Ba2InSb2F [P42/mcm]; r2SCAN+rVV10; net magnetisation per formula unit: 0.00 μB
AgAlSe4Sn [I-4]; DFT (r2SCAN); total magnetic moment: 0.00 μB per formula unit
Cl3Er [Pnma]; DFT (r2SCAN) (remark: 4f moments left out); net magnetisation per formula unit: 0.00 μB
Cs3Na2Os2O11 [P1]; DFT (r2SCAN) (remark: the magnetic order is undecided); magnetic moment: 1.00 μB per formula unit
SrCo2Al3 [Cmcm]; DFT (r2SCAN); total magnetic moment per formula unit: 0.00 μB
Ge2O7Sr2Zn [P-421m]; DFT (r2SCAN); magnetic moment per formula unit: 0.00 μB
EuI2N2Sr3 [P3m1]; r2SCAN+rVV10; net magnetic moment: 7.00 μB per formula unit
FePt4 [I4/m]; r2SCAN+rVV10; total spin moment per formula unit: 4.76 μB
LaNOV [P4/mmm]; hybrid DFT (HSE06); net moment per formula unit: 0.00 μB
KPt3Si [P4mm]; DFT (r2SCAN); total spin moment per formula unit: 0.00 μB
BEuRh4 [P6/mmm]; PBE+U (remark: another spin order may be lower); net magnetic moment: 6.59 μB/formula unit
BiOF [Pbcm]; hybrid DFT (HSE06); magnetic moment per formula unit: 0.00 μB
LuSCl [P21/c]; r2SCAN+rVV10; magnetic moment: 0.00 μB per formula unit
Al5CuMo2 [P-4m2]; DFT (r2SCAN); magnetic moment per formula unit: 0.00 μB
BeCaH4O4 [I41/a]; r2SCAN+rVV10; total magnetic moment: 0.00 μB/formula unit
AuFeSe2 [Ibam]; r2SCAN+rVV10; total magnetic moment: 0.00 μB/formula unit
Rb3AuSe2 [Ibam]; DFT (PBE); net magnetisation per formula unit: 0.00 μB
Cu6Ni8Zn [P-3m1]; DFT (r2SCAN) (remark: the magnetic order is undecided); magnetic moment: 0.00 μB/formula unit
HgS2Sm4 [Cmcm]; r2SCAN+rVV10 (remark: 4f moments left out; the magnetic order is undecided); magnetic moment: 0.79 μB per formula unit
Sb3Sc5 [P63/mcm]; DFT (PBEsol) (remark: the magnetic order is undecided); total spin moment per formula unit: 0.39 μB
HgTe [P3221]; optB86b-vdW; total magnetic moment: 0.00 μB per formula unit
Nb4S8V [P63/mmc]; DFT (r2SCAN); net moment per formula unit: 1.85 μB
Ca3Pd4Y [Pm]; DFT (r2SCAN); net magnetic moment: 0.00 μB/formula unit
Al15C8SbS8 [C2]; HSEsol; total spin moment: 0.00 μB per formula unit
BiO6SbW [Pca21]; DFT (r2SCAN); net magnetic moment: 0.00 μB per formula unit
CoCu3Ni [R3m]; DFT (PBEsol); magnetic moment: 1.53 μB/formula unit
CoGa3 [P42/mnm]; hybrid DFT (HSE06); total spin moment: 0.00 μB per formula unit
KLi6TaO6 [R-3m]; r2SCAN+rVV10; magnetic moment: 0.00 μB/formula unit
Ba3LaO12V3 [Cm]; r2SCAN+rVV10; magnetic moment: 0.00 μB/formula unit
Cr2Te4Tl [R-3m]; r2SCAN+rVV10; total magnetic moment: 0.00 μB per formula unit
EuPbSe2 [R-3m]; r2SCAN+rVV10 (remark: the magnetic order is undecided); total spin moment: 7.0 μB per formula unit
CsFeSnSe3 [Fmmm]; r2SCAN+rVV10; total spin moment: 0.00 μB per formula unit